Computed values

[r2SCAN] Y10Sn3Te3 (P-62m): total magnetic moment per formula unit = 3.09 μB
[r2SCAN] triclinic BaTaNbO₆ (barium tantalum niobium oxide) (P-1): total spin moment = 0.00 μB/formula unit
[r2SCAN] hexagonal intermetallic SrNi₂Al₉ (P6/mmm): magnetic moment per formula unit = 0.00 μB
[PBEsol] B2 ErZn (Pm-3m) (remark: another spin order may be lower): magnetic moment per formula unit = 2.38 μB
[r2SCAN] monoclinic Cu2 Ga2 S1 Se3 (C2): total magnetic moment per formula unit = 0.00 μB
[r2SCAN] A15 W₃Si: net magnetic moment = 0.00 μB/formula unit
[r2SCAN] tetragonal intermetallic Cr₁₀Rh₃Al₂ (I4/mmm) (remark: the magnetic order is undecided): total magnetic moment = 7.94 μB/formula unit
[r2SCAN] monoclinic Ni₃In₂Si₂ (nickel indium silicide) (P2₁/m): net magnetisation per formula unit = 0.00 μB
[r2SCAN] tetragonal intermetallic TiCu₃ (P4/nmm): net moment per formula unit = 0.00 μB
[r2SCAN] hexagonal InZr₄N₃ (indium zirconium nitride) (P6₃/mmc): net magnetisation = 0.00 μB per formula unit
[r2SCAN+U] tetragonal Fe₃O₄ (iron(II,III) oxide) (I4₁/amd): magnetic moment per formula unit = 6.00 μB
[PBEsol] monoclinic Li₂ErCuBr₆ (lithium erbium copper bromide) (C2) (remark: 4f moments left out): total spin moment = 0.00 μB/formula unit